When ScZnIn₂ (#123) is calculated with WC, the unit cell volume is 79.29 Å³ and the number of atoms in the cell is 4.
When ZrTi₅ (#187) is calculated with WC, the unit cell volume is 106.3 Å³ and the number of atoms in the cell is 6.
We ran PET-OMAD-S (machine-learned potential) on NbSi (#65) and found that its volume of the conventional unit cell (Z = 2) is 61.81 Å³.
We ran r²SCAN on HfVGe (P4/nmm) and found that its cell volume V is 98.40 Å³ and its number of atoms in the cell is 6.
We ran r²SCAN on BiAlO₃ (#38) and found that its unit cell volume (10 atoms) is 111.9 Å³.
We ran DFT-LDA on GaAlAs₂ (#8) and found that its unit cell volume is 534.3 Å³, its number of atoms in the cell is 24 and its volume per atom is 22.26 Å³.
We ran r²SCAN on Mo₆GaSi (#200) and found that its unit-cell volume (Z = 1) is 118.5 Å³.
We ran SevenNet-0 (machine-learned potential) on Nd₂AuZnSi₂ (#187) and found that its unit cell volume (Z = 1) is 131.2 Å³.
When Na₃Li₅MnO₆ (#36) is calculated with PBE+U, the volume of the conventional unit cell (60 atoms) is 728.4 Å³.
We ran PET-OMAD-S (machine-learned potential) on TiTaSi₄ (#11) and found that its unit-cell volume (Z = 2) is 170.9 Å³.
We ran vdW-DF-cx on diopside (calcium magnesium metasilicate) (#15) and found that its unit-cell volume (Z = 4) is 441.6 Å³ and its volume per atom is 11.04 Å³.
We ran MACE-MPA-0 (machine-learned potential) on Al₇InN₈ (#164) and found that its volume of the conventional unit cell (16 atoms) is 145.6 Å³.
When Tl₃Ce₂YS₆ (#12) is calculated with r2SCAN+rVV10, the unit cell volume (24 atoms) is 656.2 Å³.
When LaMnFeCrN4 (P1) is calculated with r²SCAN, the unit cell volume is 977.6 Å³ and the number of atoms in the cell is 80.
When chalcopyrite CuGaS2 (I-42d) is calculated with rSCAN, the cell volume is 299.7 Å³, the number of atoms in the cell is 16 and the volume per atom is 18.73 Å³.
We ran r²SCAN on Cd₅SnS₅Te (#156) and found that its unit-cell volume (12 atoms) is 271.1 Å³.
When LuGa₂AlO₆ (#146) is calculated with GGA-PBEsol, the volume of the unit cell (hexagonal axes) is 305.8 Å³ and the number of formula units Z is 3.
When zinc-blende SiGe is calculated with PET-OMat-S (machine-learned potential), the volume of the unit cell is 175.6 Å³ and the number of formula units Z is 4.
We ran r2SCAN+U on Sr₂TaMoO₆ (#87) and found that its volume of the unit cell (Z = 2) is 262.8 Å³.
We ran r²SCAN on Hf₂Ti₄NiSb (#6) and found that its unit cell volume is 140.6 Å³ and its number of formula units Z is 1.
When ZrHfGeN (#160) is calculated with GGA-PBEsol, the cell volume V (hexagonal axes) is 183.7 Å³ and the number of atoms in the cell is 12.
When CoNi₃ (#139) is calculated with GGA-PBEsol, the conventional cell volume is 166.1 Å³, the number of formula units Z is 4 and the volume per atom is 10.38 Å³.
When CdHg₂Zn₂S₅ (#160) is calculated with HSE, the volume of the conventional unit cell (hexagonal axes) is 702.0 Å³, the number of atoms in the cell is 30 and the volume per atom is 23.40 Å³.
We ran optB86b-vdW on MgCO₃ (magnesium carbonate) (#155) and found that its unit-cell volume (hexagonal axes) is 146.8 Å³ and its number of formula units Z is 3.